DFT results

[r2SCAN] O₈Ti₃Zn₂ (C2/m, monoclinic) (remark: without LO-TO splitting): highest optical phonon frequency at Γ = 716 cm-1
[r2SCAN] FeGa₁₂Y₄ (Im-3m, cubic) (remark: without LO-TO splitting): highest optical phonon frequency at Γ = 235 cm-1
[r2SCAN] Cd₄HgSeTe₄ (R3m, rhombohedral) (remark: without LO-TO splitting): highest optical phonon frequency at Γ = 181 cm-1
[r2SCAN] BaCuS₃Sc (Cmcm, orthorhombic) (remark: without LO-TO splitting): highest optical phonon frequency at Γ = 316 cm-1
[PBEsol] Cd3Mg3S5Te (P3m1) (remark: without LO-TO splitting): highest optical phonon frequency at Γ = 374 cm-1
[PET-MAD-S 1.6+D3(BJ) (machine-learned potential)] Ba4SbTe2Cl (I4/mmm) (remark: without LO-TO splitting): highest optical phonon frequency at Γ = 122 cm-1
[r2SCAN] Ca₂CuP₃Zn₂ (P6₃/mmc, hexagonal) (remark: without LO-TO splitting): highest optical phonon frequency at Γ = 323 cm-1
[PBEsol] RbCrS2 (R3m), -2% biaxial strain in the (10-10) plane (remark: without LO-TO splitting): highest optical phonon frequency at Γ = 321 cm-1
[r2SCAN+rVV10] CuRb₂S₄Ta (Fddd, orthorhombic) (remark: without LO-TO splitting): highest optical phonon frequency at Γ = 439 cm-1
[HISS] Ba₃NP (P6₃/mmc, hexagonal) (remark: without LO-TO splitting): highest optical phonon frequency at Γ = 497 cm-1
[r2SCAN] TiMo3N4 (Pm-3m) (remark: has imaginary modes; without LO-TO splitting): highest optical phonon frequency at Γ = 462 cm-1
[r2SCAN+rVV10] Cs₃GaSe₃ (P2₁/c, monoclinic) (remark: without LO-TO splitting): highest optical phonon frequency at Γ = 257 cm-1